First-principles data

* LaPtGe (I4_1md): r²SCAN resistivity rise at 300 K 0.34 % per K, resistivity at 77 K 26 μΩ cm, resistivity of 8nm wire along best of three axes at 300 K 130 μΩ cm, current weighted mean free path at 300 K 2.2 nm, Drude lifetime at 300 K 4.5 fs, electronic thermal conductivity by Wiedemann Franz at 300 K 6.1 W/(m K)